First-principles data

crystal; space group; system; functional; b* value; chroma in the L*a*b* color space; planar-surface αs [%]; visible light transmission (VLT) at 10 nm film thickness [%]; width of the photon-energy range with indefinite permittivity [eV]; reflectivity difference ΔR between polarisations at λ = 633 nm [points]
scandium gallium telluride Sc7Ga2Te2; C2/m; wavelength: 633, thickness: 10; DFT-PBEsol; 5; 5; 51; 37; 0.00; 8